crystal	space group	system	theory	remark	result
RhCoCl6	R-3	under 6 GPa	rMS-RPBEl	-	calculated band gap 0.00 eV
CdAuNi2	P4/mmm	-	HSE06 hybrid DFT	without LO-TO splitting	highest zone-center phonon 217 cm⁻¹